When Ba2NiP2 [I4/mmm] (pressurized to 3 GPa) is calculated with r2SCAN meta-GGA, the change in volume is -7.658 %.
We ran r2SCAN meta-GGA on Pb3Hg2S4Te [R3m] (at 4 GPa) and found that its change in volume is -5.758 %.
When CO2 [R-3c] (at 2 GPa) is calculated with HSE06+D3, the change in volume is -15.26 %.